Computed values

According to r2SCAN, CoPb2 [I4/mcm] has a cell volume of 247.8 Å³ and a number of formula units Z of 4.